Formula	Symmetry	Method	Result
C11H13BrO3	C2	r2SCAN+rVV10	NN H–O separation 0.98 Å; NN C–H separation 1.08 Å; NN C–O separation 1.22 Å; minimum C–C interatomic distance 1.39 Å; NN C–Br separation 1.91 Å
RbSeS4	P-1	r2SCAN+rVV10	minimum S–S interatomic distance 2.05 Å; NN Se–S separation 2.19 Å; NN Rb–S separation 3.34 Å
NiPd5Cu4	P4/mmm	r2SCAN	NN Ni–Pd separation 2.56 Å; NN Pd–Cu separation 2.57 Å
Zr5Sn3Si	P63/mcm	r2SCAN	NN Zr–Si separation 2.67 Å; minimum Zr–Zr interatomic distance 2.94 Å; NN Zr–Sn separation 3.01 Å